Calculations on LiBiS2 [P-3m1] with r2SCAN+rVV10 yield a unit-cell volume of 345.4 Å³ and a number of atoms in the cell of 16.